Computed values

r2SCAN gives Cu$_6$Si in R$\bar{3}$m a density of 8.38 g/cm³, an energy above competing phases of 45 meV/atom, a cohesive energy of 4.02 eV/atom and a states at Fermi level of 0.27 per eV per atom.
r2SCAN+rVV10 predicts that glassy titanium niobium tantalum oxide (Ti$_{0.51}$Nb$_{0.32}$Ta$_{0.17}$O$_{2.245}$) (remark: a learned potential made the glass) has a density of 4.867 g/cm³, a Young's modulus of 103.218 GPa, a mean coordination of the cations of 5.642, a mean bond length of 1.949 Å and a formation energy of -3.087 eV/atom.